| Formula | Symmetry | Case | Functional | Adsorption energy of whole N2 in RPBE [eV] |
|---|---|---|---|---|
| Ba3CrN3 | P63/m | (10-11) surface | RPBE | -0.14 |